DFT results

r2SCAN, at 300 K with vibrations gives cubic lutetium oxide a unit cell volume (Z = 16) of 1122 Å³ and a volume per atom of 14.02 Å³. LDA gives Mg2TiPb (space group C2/m) a cell volume V (8 atoms) of 157.5 Å³ and a volume per atom of 19.68 Å³.